Ni₆RuPt₅ (Pmmm); r2SCAN; conventional cell volume 156.5 Å³; number of formula units Z 1; volume per atom 13.04 Å³